La2Cu2Sn (P4/mbm), (211) surface by r2SCAN → surface energy per unit area 0.93 J/m²
LiCeCuP2 (P3m1, no. 156) by r2SCAN → electric field gradient Vzz at Li 0.014 ×10²¹ V/m², ηQ(Li) 0.00, magnitude of e²qQ/h at the Li site 0.013 MHz, highest zero-field quadrupole resonance frequency of the Li nuclei 0.007 MHz, electric field gradient Vzz at Cu -0.076 ×10²¹ V/m², ηQ(Cu) 0.00